Hg2ZnTe3 (space group Cc), F on Te's site, site 4a at 0.12 0.43 0.36 / r²SCAN+rVV10 with HSE06 band edges (remark: further charges may be stable) / transition level above valence band (+1/-1): 0.57 eV / transition level below conduction band (+1/-1): 0.09 eV
Y8ZnTe4S3 (space group R-3m) / r²SCAN+rVV10 / nearest neighbours (Y–S): 2.77 Å / nearest neighbours (Y–Zn): 2.79 Å / nearest neighbours (Y–Te): 3.09 Å
ordered Cs2AgP0.5As0.5 (space group Amm2, orthorhombic), -1.6% (100) biaxial strain / PET-MAD-S 1.6 (machine-learned potential) / volume: 35.3 Å³/atom
Rb3HgGe2Br9 (space group P-3m1) / r²SCAN+rVV10 / electrons per atom (filled shells, Rb 4p): 6.0 / band centre from the valence band top (filled shells, Rb 4p): -10.83 eV / electrons per atom (filled shells, Hg 5d): 10 / band centre from the valence band top (filled shells, Hg 5d): -6.80 eV / electrons per atom (filled shells, Ge 4s): 1.9 / band centre from the valence band top (filled shells, Ge 4s): -6.76 eV
Sr3PtCu (space group P21/m) / DFT (r2SCAN) / states at the Fermi level per eV per atom of its element (Sr 4d): 0.58 / states at the Fermi level per eV per atom of its element (Pt 5d): 0.11 / states at the Fermi level per eV per atom of its element (Cu 3d): 0.057
Bi3AsTe6 (space group R3m) / DFT (r2SCAN) / holes' distance to the next band at their edge: 0.47 eV
PtSr2H4 (space group I4/mmm, tetragonal) / BEEF-vdW / electron effective mass: 0.41 m_e
Ho4LiGe4 (space group Pnma, orthorhombic) / DFT (r2SCAN) / field gradient Vzz (Li): -0.07 ×10²¹ V/m² / field gradient's asymmetry (Li): 0.72 / quadrupole coupling size (Li): 0.069 MHz / highest NQR line (Li): 0.038 MHz
NiTiO3 (space group P1) / r²SCAN+U / energy above hull: 17 meV/atom / density: 5.06 g/cm³ [measured: NiTiO3 (hexagonal, R-3): density 5 g/cm³ (298 K)]
O3-NaRhO2 (space group R-3m) / r²SCAN shifted to the HSE06 gap / refractive index at long wavelengths: 2.29 / electronic permittivity: 5.26 / refractive index at 589 nm: 2.40 / birefringence at long wavelengths: 0.334 / birefringence at 589 nm: 0.392 / Abbe number: 15
AlBe4Np2Si3 (space group P-4m2, tetragonal) / DFT (r2SCAN) / permittivity at 633 nm (ε1): 4.1 / permittivity at 633 nm (ε2): 19
Ag2HgGeTe4 (space group P-42c) / r²SCAN+rVV10 / magnetic moment: 0.00 μB/atom